Calculated properties

CaMg3La2 (P4/mmm) by DFT (PBEsol) → unit cell volume (6 atoms) 180.0 Å³, volume per atom 30.00 Å³
InAuTi (Cmcm) by r2SCAN meta-GGA → unit cell volume (12 atoms) 221.3 Å³
TaNbW10 (P-1) by DFT (PBEsol) → unit cell volume 191.4 Å³, number of formula units Z 1
In2CdSe2S2 (C2) by r2SCAN meta-GGA → unit cell volume 388.9 Å³, number of formula units Z 2, volume per atom 27.78 Å³
A15 IrV3 by DFT (PBEsol) → unit cell volume 105.8 Å³, number of atoms in the cell 8
CuCaAs (P63/mmc) by HSE06 hybrid DFT → unit cell volume 120.7 Å³, number of formula units Z 2, volume per atom 20.12 Å³
Li2B2S7 (C2/c) by r2SCAN meta-GGA → unit cell volume 843.9 Å³, number of formula units Z 4
Ba2NaO6Br (Fm-3m) by PBEsol+D3(BJ) → unit cell volume 534.6 Å³, number of atoms in the cell 40